First-principles data

| Compound | Symmetry | Functional | Remark | r²SCAN barrier height Eb for dissociative chemisorption of gaseous H2O [eV] |
|---|---|---|---|---|
| tetragonal Ni2AuAl (110) | P4/mmm | r2SCAN | on (110), with the saddle 0.11 eV below the gas | 0.00 |